First-principles data

| crystal | space group | theory | result |
|---|---|---|---|
| Ca1 Mn1 O2 | C2/m, #12 | PBE | unit cell volume 99.80 Å³; number of formula units Z 2 |
| SrPtCuAs2 | P4/nmm | r²SCAN | unit cell volume (10 atoms) 195.2 Å³ |
| O4 Os1 Y1 | Pc, #7 | HSE06 | cell volume (12 atoms) 145.3 Å³ |
| C1 Sc2 Zn1 Zr1 | P4/mmm, #123 | HSE06 | conventional cell volume 90.48 Å³; number of formula units Z 1 |
| Tl4GeS3 | P21/m | vdW-DF3-opt2 | unit cell volume (16 atoms) 465.3 Å³ |
| Pb1 Se4 Zn2 | I-4, #82 | MACE-MPA-0 (machine-learned potential) | volume of the conventional unit cell 382.2 Å³; number of atoms in the cell 14 |
| Bi1 Ge2 Sb1 Te5 | Cm, #8 | PBEsol | unit cell volume 548.1 Å³; number of atoms in the cell 18 |
| Al3 As4 In1 | P-43m, #215 | r²SCAN | unit cell volume 193.0 Å³; number of formula units Z 1 |